Crystal  expt.  Functional  Remark  Result
tetragonal Zr$_9$S$_2$ (001) on a rhombohedral Al$_2$O$_3$ (01-12) substrate  -  r²SCAN+rVV10 with HSE06 band edges  this method failed a lab check: a barrier's change between two metals on one substrate  Schottky barrier height for electrons 3.29 eV; Schottky barrier height for holes 4.91 eV
tetragonal MoO$_2$ (100) on a cubic CdSe (110) substrate  -  r²SCAN+rVV10 with HSE06 band edges  this method failed a lab check: a barrier's change between two metals on one substrate  Schottky barrier height for electrons 0.237 eV; Schottky barrier height for holes 1.15 eV
Pt2Si on Si(001), with segregated Te  -  r²SCAN with HSE06 band edges  this method failed its lab check  Schottky barrier height for electrons 0.58 eV; Schottky barrier height for holes 0.54 eV
Ge covered by a-CaZrO$_3$  -  r²SCAN with hybrid band edges  a learned potential made the glass; this method failed its lab check  barrier height for electrons going from Ge to CaZrO$_3$ 2.58 eV; barrier height for holes going from Ge to CaZrO$_3$ 2.653 eV
MoSi$_2$/Si (001) stack, with Zr segregation  -  r²SCAN with HSE06 band edges  this method failed its lab check  Schottky barrier height for electrons 0.52 eV; Schottky barrier height for holes 0.60 eV
B35 CoSn (0001) on a hexagonal BN (0001) substrate  -  r²SCAN+rVV10 with HSE06 band edges  this method failed a lab check: a barrier's change between two metals on one substrate  Schottky barrier height for electrons 2.89 eV; Schottky barrier height for holes 2.62 eV
Pt (001) coating on ZnO (11−20)  Pt on ZnO: Schottky barrier for electrons 0.75 eV (300 K, n-type)  r²SCAN+rVV10 with HSE06 band edges  -  Schottky barrier height for electrons 0.42 eV
LaSi/Ga$_2$AsP (001) stack  -  r²SCAN with HSE06 band edges  this method failed a lab check: a barrier's change between two contacts on one III–V crystal; this method failed a lab check: a barrier's change between two nitrides or other such compounds on Si or Ge  Schottky barrier height for electrons 0.80 eV; Schottky barrier height for holes 1.00 eV
K (110) coating on LaGaO$_3$ (120)  -  r²SCAN+rVV10 with HSE06 band edges  -  Schottky barrier height for electrons 1.71 eV
W (110) coating on quartz-type SiO$_2$ (0001)  W on SiO2 (amorphous): Schottky barrier for electrons 3.6 eV (film, 300 K, photoelectric threshold, metal into oxide, internal photoemission)  r²SCAN+rVV10 with HSE06 band edges  -  Schottky barrier height for electrons 2.48 eV
CuAu (101) coating on CaF$_2$ (110)  -  r²SCAN+rVV10 with HSE06 band edges  -  Schottky barrier height for electrons 4.61 eV
Fm-3m Al(110) on Pm-3m Ca3BiN(110)  -  r²SCAN+rVV10 with HSE06 band edges  this method failed a lab check: a barrier's change between two metals on one substrate  Schottky barrier height for electrons 0.266 eV
4H-SiC covered by a-Si$_{0.8}$Ge$_{0.2}$O$_{1.71}$N$_{0.19}$  -  r²SCAN with hybrid band edges  a learned potential made the glass; this method failed a lab check: barrier for electrons  barrier height for electrons going from 4H-SiC to Si$_{0.8}$Ge$_{0.2}$O$_{1.71}$N$_{0.19}$ 1.833 eV
W/AlGaAs$_2$ (110) stack  -  r²SCAN with HSE06 band edges  this method failed a lab check: a barrier's change between two contacts on one III–V crystal; this method failed a lab check: a barrier's change between two nitrides or other such compounds on Si or Ge  Schottky barrier height for electrons 0.694 eV; Schottky barrier height for holes 1.04 eV
full-Heusler Co$_2$MnAl (100) on an orthorhombic AlO$_2$H (100) substrate  -  r²SCAN+rVV10 with HSE06 band edges  this method failed a lab check: a barrier's change between two metals on one substrate  Schottky barrier height for electrons 2.86 eV; Schottky barrier height for holes 5.00 eV
cubic TiN (100) on a trirutile MgSb$_2$O$_6$ (001) substrate  -  r²SCAN+rVV10 with HSE06 band edges  this method failed a lab check: a barrier's change between two metals on one substrate  Schottky barrier height for electrons 0.0186 eV; Schottky barrier height for holes 3.25 eV
monoclinic Ta$_2$Se$_3$ (10-1) on an orthorhombic AlGaN$_2$ (010) [wurtzite (10-10)] substrate  -  r²SCAN+rVV10 with HSE06 band edges  this method failed a lab check: a barrier's change between two metals on one substrate  Schottky barrier height for electrons 2.35 eV; Schottky barrier height for holes 2.04 eV
MgPd/c-BN (110) stack  -  r²SCAN with HSE06 band edges  this method failed its lab check  Schottky barrier height for electrons 2.52 eV; Schottky barrier height for holes 3.26 eV
monolayer HfSe2 on Zn(0001)  -  r²SCAN+rVV10 with HSE06 band edges  this method failed a lab check: a barrier's change between two contacts, against spectra  Schottky barrier height for electrons 0.207 eV; Schottky barrier height for holes 0.929 eV
Ni/β-Ga$_2$O$_3$ (010) stack  Ni on Ga2O3 (β): Schottky barrier for electrons 1.35 eV (film, (001) face, I-V thermionic emission fit)  r²SCAN with HSE06 band edges  this method failed its lab check  Schottky barrier height for electrons 1.23 eV; Schottky barrier height for holes 2.96 eV
hexagonal VB$_2$ (10-11) on a monoclinic YTaO$_4$ (010) substrate  -  r²SCAN+rVV10 with HSE06 band edges  this method failed a lab check: a barrier's change between two metals on one substrate  Schottky barrier height for electrons 0.976 eV; Schottky barrier height for holes 4.66 eV
ZrSiSe/1L SnS junction  -  r²SCAN+rVV10 with HSE06 band edges  this method failed a lab check: a barrier's change between two contacts, against spectra  Schottky barrier height for electrons 1.72 eV; Schottky barrier height for holes 0.413 eV
HfRh/Ge (110) stack  -  r²SCAN with HSE06 band edges  this method failed its lab check  Schottky barrier height for electrons 0.52 eV; Schottky barrier height for holes 0.13 eV
cubic Ca (100) on a cubic SrO (100) substrate  -  r²SCAN+rVV10 with HSE06 band edges  this method failed a lab check: a barrier's change between two metals on one substrate  Schottky barrier height for electrons -0.0334 eV; Schottky barrier height for holes 4.81 eV